Calculated properties

crystal	symmetry	theory	remark	result
MgCoPd6 intermetallic	P4/mmm, tetragonal	r2SCAN	-	C11 182 GPa; C12 148 GPa; C13 135 GPa; C33 192 GPa; C44 70.8 GPa; C66 82.3 GPa
Fe5O2F8	P21, monoclinic	r²SCAN+U	-	C44 73.5 GPa; C55 38.4 GPa; C66 57.6 GPa; C15 10.0 GPa; C25 -4.7 GPa; C35 14.3 GPa
Mg2IrSn2 intermetallic	C2/m, monoclinic	r2SCAN	elastically unstable	C11 120 GPa; C12 50.2 GPa; C13 46.2 GPa; C22 68.6 GPa; C23 55.3 GPa; C33 69.6 GPa
C6H18B10O2	P-1, triclinic	r²SCAN+rVV10	-	C45 1.1 GPa; C46 -0.4 GPa; C56 -0.9 GPa
KFe2(HSeO3)(SeO3)3	P2, monoclinic	r²SCAN+U	-	C44 31.8 GPa; C55 16.1 GPa; C66 23.6 GPa; C15 -3.3 GPa; C25 -1.0 GPa; C35 -5.4 GPa
Mg6RhPd5	Cmmm	r2SCAN	-	C44 67.0 GPa; C55 66.0 GPa; C66 16.7 GPa
nickel indium fluoride (NiInF6)	P-1, triclinic	r²SCAN+U	-	C44 60.2 GPa; C55 47.4 GPa; C66 39.7 GPa; C14 -24.1 GPa; C15 10.0 GPa; C16 3.7 GPa
TiNbMo6 intermetallic	P4/mmm, tetragonal	r2SCAN	-	C11 357 GPa; C12 213 GPa; C13 149 GPa; C33 422 GPa; C44 71.0 GPa; C66 135 GPa
HfRh4 intermetallic	I4/m, tetragonal	r2SCAN	-	C11 365 GPa; C12 160 GPa; C13 192 GPa; C33 332 GPa; C44 145 GPa; C66 114 GPa
Sr3CaPd intermetallic	C2/m, monoclinic	r2SCAN	-	C44 10.0 GPa; C55 10.3 GPa; C66 10.5 GPa; C15 1.6 GPa; C25 -0.1 GPa; C35 1.5 GPa
SrCa3Sn2	Pmc21	r2SCAN	-	C11 63.9 GPa; C12 28.2 GPa; C13 20.5 GPa; C22 60.2 GPa; C23 16.3 GPa; C33 47.7 GPa
dysprosium manganite (DyMnO3)	Pnma, orthorhombic	r²SCAN+U	-	C11 237 GPa; C12 156 GPa; C13 111 GPa; C22 299 GPa; C23 129 GPa; C33 276 GPa
silver cadmium iodide (Ag2CdI4)	I-42m, tetragonal	r²SCAN+rVV10 and r²SCAN	-	C11 21.8 GPa; C12 15.1 GPa; C13 16.9 GPa; C33 22.3 GPa; C44 8.2 GPa; C66 6.9 GPa
Ba3Ag2Al4 intermetallic	C2/m, monoclinic	r2SCAN	-	C44 20.1 GPa; C55 7.0 GPa; C66 20.1 GPa; C15 5.9 GPa; C25 4.2 GPa; C35 -6.0 GPa
La3CuSiS7	P63	r2SCAN	-	C11 116 GPa; C12 39.5 GPa; C13 45.9 GPa; C33 102 GPa; C44 34.9 GPa
ScGeSi	Cmcm	r2SCAN	-	C11 169 GPa; C12 59.0 GPa; C13 68.6 GPa; C22 118 GPa; C23 38.7 GPa; C33 217 GPa
Nb2CuGa3 intermetallic	P63/mmc, hexagonal	r2SCAN	-	C11 303 GPa; C12 92.3 GPa; C13 98.2 GPa; C33 345 GPa; C44 103 GPa
scandium zirconium oxide (Sc2ZrO)	P63/mmc, hexagonal	r2SCAN	-	C11 206 GPa; C12 60.3 GPa; C13 52.4 GPa; C33 211 GPa; C44 50.5 GPa
SrAl2Se2S2	Cccm, orthorhombic	r²SCAN+rVV10	-	C11 117 GPa; C12 20.1 GPa; C13 23.8 GPa; C22 64.0 GPa; C23 19.9 GPa; C33 62.6 GPa
magnesium iridium palladium silicide (Mg4IrPdSi2)	P-6m2, hexagonal	r2SCAN	-	C11 243 GPa; C12 103 GPa; C13 37.7 GPa; C33 145 GPa; C44 64.1 GPa
Hf2Mn	Fd-3m	r2SCAN	-	C11 181 GPa; C12 57.3 GPa; C44 61.0 GPa
lanthanum iron chromium oxide (La2FeCrO6)	P21/c, monoclinic	r²SCAN+U	-	C46 2.2 GPa
BaSn(SO4)2	P-3, trigonal	r2SCAN	-	C11 42.3 GPa; C12 6.3 GPa; C13 22.6 GPa; C33 74.6 GPa; C44 24.9 GPa; C14 5.4 GPa
Cu3Mn4S8	Cm	r2SCAN	-	C44 26.2 GPa; C55 23.9 GPa; C66 29.9 GPa; C15 -15.3 GPa; C25 2.7 GPa; C35 -10.4 GPa